CdSb in Pbca, on the r2SCAN+rVV10 structure
functional: r2SCAN+rVV10 with independent particles and HSE06's gap, where absorption reaches 1 per μm
remark: by direct transitions alone, 0.35 eV above the indirect gap
computed Eg (optical): 0.88 eV
experimental value: band gap 0.5 eV

Mg₂CdS₂Se in R3m, #160
functional: PET-OMAD-S (machine-learned potential)
average volume per atom: 24.4 Å³/atom

zinc diphosphide (001) [P4₃2₁2] deposited on potassium telluride (111) [Fm3̄m]
functional: r2SCAN+rVV10 with HSE06 band edges
valence band discontinuity ΔEv (positive if higher in the film): 0.80 eV
conduction band discontinuity ΔEc (positive if higher in the film): 0.15 eV

CsC₄O₂N₂H₃S in C2/m, #12
functional: r²SCAN
phonon free energy Fph(50 K): 164 meV per atom
phonon free energy Fph(100 K): 161 meV per atom
phonon free energy Fph(200 K): 151 meV per atom
phonon free energy Fph(298 K): 137 meV per atom
phonon free energy Fph(600 K): 69 meV per atom
phonon free energy Fph(1000 K): -62 meV per atom

Tl4CeBi3S8 in R-3m
functional: r2SCAN+rVV10
total magnetic moment per atom: 0.00 μB/atom

vanadium oxymonochloride in Pmmn, #59
functional: LDA
E_f: -2.06 eV/atom
experimental value: formation enthalpy -609 kJ/mol (orthorhombic)

Ga₃Ni₂Co in P4/mmm, #123
functional: LAK
N(E) within ~0.2 eV of EF: 0.432 states/eV per atom

Sn₁₂AgCa₃ in P4/mmm, #123
functional: r²SCAN
real permittivity ε′ at 633 nm: -32
imaginary part of the dielectric function at 633 nm: 19